DFT results

At the DFT (r2SCAN) level, tetragonal Ta4N5 in I4/m shows a CIELAB lightness L* of 85, a color coordinate a* of -3, a b* value of 8 and a C* value in CIELAB color space of 8.
According to DFT (r2SCAN), monoclinic Cu3Au2Be2 in C2/m has a CIELAB lightness L* of 87, a color coordinate a* of 1, a b* value of 11 and a C* value in CIELAB color space of 11.
At the DFT (r2SCAN) level, monoclinic Pd5PtCu6 in C2/m shows a CIELAB lightness L* of 84, a color coordinate a* of 0.00, a b* value of 5 and a C* value in CIELAB color space of 5.
According to DFT (r2SCAN), tetragonal La2MgIr3Al4 in P-4m2 has a CIELAB lightness L* of 77, a color coordinate a* of 3, a b* value of -3 and a C* value in CIELAB color space of 4.
According to DFT (r2SCAN), ScPd8Bi2 in Immm has a CIELAB lightness L* of 80, a color coordinate a* of 0.00, a b* value of 4 and a C* value in CIELAB color space of 4.
According to r2SCAN+rVV10, trigonal NbTeSe in P3m1 has a CIELAB lightness L* of 65, a color coordinate a* of 5, a b* value of 0.00 and a C* value in CIELAB color space of 5.
At the DFT (r2SCAN) level, cubic Pd6Ga2B in Fm-3m shows a CIELAB lightness L* of 85, a color coordinate a* of -1, a b* value of 11 and a C* value in CIELAB color space of 11.
According to r2SCAN+rVV10, monoclinic AgAuTe2 in C2/m has a CIELAB lightness L* of 81, a color coordinate a* of -5, a b* value of 18 and a C* value in CIELAB color space of 19.
According to DFT (r2SCAN), cubic PdGaGe in F-43m has a CIELAB lightness L* of 80, a color coordinate a* of -1, a b* value of -8 and a C* value in CIELAB color space of 8.
According to DFT (r2SCAN), Yb2Cd(BO3)2 in C2/m has a CIELAB lightness L* of 34, a color coordinate a* of 2, a b* value of -7 and a C* value in CIELAB color space of 8.
According to DFT (r2SCAN), hexagonal Y3Au2Al3 in P-62m has a CIELAB lightness L* of 81, a color coordinate a* of 1, a b* value of 10 and a C* value in CIELAB color space of 10.
At the DFT (r2SCAN) level, tetragonal BaYIn in P4/nmm shows a CIELAB lightness L* of 75, a color coordinate a* of -2, a b* value of 3 and a C* value in CIELAB color space of 4.
At the r2SCAN+rVV10 level, AsP in R-3m shows a CIELAB lightness L* of 76, a color coordinate a* of -3, a b* value of -4 and a C* value in CIELAB color space of 5.
At the DFT (r2SCAN) level, tetragonal CrCoAl5 in P4/mmm shows a CIELAB lightness L* of 74, a color coordinate a* of 3, a b* value of -2 and a C* value in CIELAB color space of 3.
At the DFT (r2SCAN) level, orthorhombic Au2Zn in Immm shows a CIELAB lightness L* of 91, a color coordinate a* of -1, a b* value of 12 and a C* value in CIELAB color space of 12.
According to DFT (r2SCAN), cubic ScCu4Al in F-43m has a CIELAB lightness L* of 87, a color coordinate a* of 1, a b* value of 8 and a C* value in CIELAB color space of 8.